At the DFT-r2SCAN level, stannite BeCu2SnS4 shows a lattice parameter a of 5.231 Å, a cell parameter along the c axis of 10.71 Å, a ρ_calc of 4.342 g/cm³ and an average nearest-neighbor distance ⟨dNN⟩ of 2.212 Å.